First-principles data

Compound, Symmetry, Theory, Result
FePtCu, "Imm2, No. 44", DFT-r2SCAN, elastic constant (C11) 327 GPa; elastic constant (C12) 158 GPa; elastic constant (C13) 106 GPa; elastic constant (C22) 247 GPa; elastic constant (C23) 177 GPa; elastic constant (C33) 333 GPa
Ba3Sr9Al4O16F4, "P422, No. 89", DFT-r2SCAN, elastic constant (C11) 163 GPa; elastic constant (C12) 60.1 GPa; elastic constant (C13) 62.6 GPa; elastic constant (C33) 205 GPa; elastic constant (C44) 68.2 GPa; elastic constant (C66) 57.2 GPa
YCl3·6H2O, "P2/c, No. 13", r2SCAN+rVV10, elastic constant (C46) 0.8 GPa
Tb5O4(SeO3)2Cl3, "C2/m, No. 12", DFT-r2SCAN, elastic constant (C46) 8.7 GPa